DFT results

Task: estimate the r2SCAN+U result for MoTaZn$_2$O$_6$ (P2$_1$/m).
Answer: mean atoms-in-molecules (AIM) basin volume for Zn 9.4 Å3, mean atoms-in-molecules (AIM) basin volume for Ta 9.0 Å3, mean atoms-in-molecules (AIM) basin volume for Mo 12.2 Å3 and mean atoms-in-molecules (AIM) basin volume for O 11.5 Å3